Computed values

Q: What does PBEsol+DMFT give for NbW3S8 (R-3m)?
A: The electronic heat capacity coefficient is 7.03 mJ/(mol K²).

Task: estimate the PBEsol+DMFT result for Pt7Ni5 (Pmm2).
Answer: electronic heat capacity coefficient 93.11 mJ/(mol K²)

Q: What does PBEsol+DMFT give for CrAl (Fd-3m) (+1.5% biaxial strain in the (110) plane)?
A: The electronic heat capacity coefficient is 1.106 mJ/(mol K²).

Task: estimate the DFT-r2SCAN result for Sr3LaSi8 (P-4m2).
Answer: energy above the ground-state hull 3 meV atom⁻¹, cohesive energy E_c 4.38 eV/atom, density of states at the Fermi level 0.26 per eV per atom, unenhanced Sommerfeld coefficient γ 7.4 mJ/(mol K²) and mass per unit volume 3.84 g/cm³

Task: estimate the DFT-r2SCAN result for RbCu3F6 (C2).
Answer: energy above the ground-state hull 87 meV atom⁻¹, cohesive energy E_c 3.70 eV/atom, density of states at the Fermi level 0.26 per eV per atom, unenhanced Sommerfeld coefficient γ 6.1 mJ/(mol K²) and mass per unit volume 4.54 g/cm³

Q: What does harmonic phonons (r2SCAN+U, with PBEsol+U's Born charges) give for MgMnO2 (R-3m)?
A: The phonon heat capacity at 298 K in the harmonic approximation (r2SCAN+U) is 80.0 J/(mol K).

Task: estimate the PBEsol+DMFT result for HfTiMn4 (F-43m).
Answer: electronic heat capacity coefficient 44.262 mJ/(mol K²)

Q: What does DFT-r2SCAN give for LuY15O24 (C2)?
A: The vibrational entropy at 50 K is 36 J/(mol K), the vibrational entropy at 100 K is 168 J/(mol K), the vibrational entropy at 200 K is 504 J/(mol K), the vibrational entropy at 298 K is 796 J/(mol K), the vibrational entropy at 600 K is 1416 J/(mol K) and the vibrational entropy at 1000 K is 1904 J/(mol K).